Computed values

BaAl2PbO6 (R-3, rhombohedral)
functional: GGA-PBEsol
volume of the unit cell (hexagonal axes, 30 atoms): 444.7 Å³

Zn2GeO4 (zinc germanate) (R-3, rhombohedral)
functional: optB88-vdW
volume of the unit cell (hexagonal axes): 1719 Å³
number of formula units Z: 18

YPd5S (P4/mmm)
functional: GGA-PBEsol
volume of the unit cell: 112.4 Å³
number of formula units Z: 1
volume per atom: 16.05 Å³

BiTeI (bismuth telluroiodide) (P3m1, trigonal)
functional: HSE
volume of the unit cell: 128.3 Å³
number of formula units Z: 1
volume per atom: 42.77 Å³

MgAgAl (Imma, orthorhombic)
functional: HSE
volume of the unit cell: 219.9 Å³
number of atoms in the cell: 12
volume per atom: 18.33 Å³

NaAsTi2O6 (C2/m, monoclinic)
functional: HSE
volume of the unit cell (20 atoms): 267.9 Å³
volume per atom: 13.40 Å³

Co3Mn3Nb2O16 (P1, triclinic)
functional: r²SCAN+U
volume of the unit cell: 254.9 Å³
number of atoms in the cell: 24

C10H8N2 (P21/c, monoclinic)
functional: r²SCAN+rVV10+SOC
volume of the unit cell: 402.8 Å³
number of formula units Z: 2

In3BN4 (P-43m)
functional: LDA
volume of the unit cell (Z = 1): 96.02 Å³
volume per atom: 12.00 Å³

Ba2AlTaO6 (barium aluminum tantalate) (Fm-3m, cubic)
functional: r²SCAN+rVV10
volume of the unit cell (40 atoms): 502.6 Å³

C15 ZrZn2
functional: PET-OMat-S (machine-learned potential)
volume of the unit cell: 406.9 Å³
number of atoms in the cell: 24
volume per atom: 16.96 Å³

low-temperature 2H-barium manganite
functional: GGA-PBEsol
volume of the unit cell: 409.7 Å³
number of formula units Z: 6

Ca2ThTe4 (Cmmm, orthorhombic)
functional: r²SCAN+rVV10
volume of the unit cell: 509.0 Å³
number of formula units Z: 2
volume per atom: 36.36 Å³

GdMoN3 (C2/c, monoclinic)
functional: r²SCAN
volume of the unit cell (40 atoms): 600.0 Å³

KLu2AgS4 (R3m)
functional: r²SCAN
volume of the unit cell (hexagonal axes, Z = 3): 565.7 Å³

YScRh2Te2 (P-4m2, tetragonal)
functional: r²SCAN
volume of the unit cell (6 atoms): 131.0 Å³
volume per atom: 21.83 Å³

C6H5NO2 (P-1)
functional: HSE06+D3
volume of the unit cell: 268.0 Å³
number of atoms in the cell: 28

VBr2 (P-3m1)
functional: LDA
remark: not the ground state
volume of the unit cell (3 atoms): 70.41 Å³
volume per atom: 23.47 Å³

SrCu2Al (P63/mmc)
functional: GGA-PBEsol
volume of the unit cell (8 atoms): 165.1 Å³

C14H8Br2N2O2Re (P-1, triclinic)
functional: r²SCAN+rVV10
volume of the unit cell (58 atoms): 707.0 Å³

Zr2PbB (R-3m, rhombohedral)
functional: GGA-PBEsol
volume of the unit cell (hexagonal axes, Z = 3): 231.8 Å³

Mg4LaAl3 (P4/mmm)
functional: r²SCAN+SOC
volume of the unit cell (8 atoms): 192.9 Å³

SrYGaTe4 (C2/m, monoclinic)
functional: r²SCAN
volume of the unit cell (Z = 4): 1055 Å³

Ti4ZnAlO2 (P-6m2)
functional: r²SCAN
volume of the unit cell: 102.6 Å³
number of formula units Z: 1

Mg3PtIn (C2/m)
functional: r²SCAN
volume of the unit cell: 408.4 Å³
number of atoms in the cell: 20

Ca3ZnN (Pm-3m, cubic)
functional: GGA-PBEsol
volume of the unit cell (5 atoms): 112.3 Å³
volume per atom: 22.47 Å³

ordered ZnSe0.5S0.5 (I-42d, tetragonal)
functional: r²SCAN
volume of the unit cell: 337.6 Å³
number of atoms in the cell: 16
volume per atom: 21.10 Å³

InGaAl2P3As (Cm, monoclinic)
functional: PET-OMat-S (machine-learned potential)
volume of the unit cell: 364.0 Å³
number of formula units Z: 2

Rb2InGe4As7 (Cm, monoclinic)
functional: r²SCAN+rVV10
volume of the unit cell: 772.2 Å³
number of atoms in the cell: 28

Cs2Ge2Cl3I3 (P-4m2, tetragonal)
functional: PET-OMAD-S (machine-learned potential)
volume of the unit cell: 344.7 Å³
number of formula units Z: 1

antiperovskite Sr3SnO
functional: HSE
volume of the unit cell: 136.3 Å³
number of formula units Z: 1

Rb2GeSb2 (Ibam)
functional: HSE
volume of the unit cell: 816.2 Å³
number of formula units Z: 4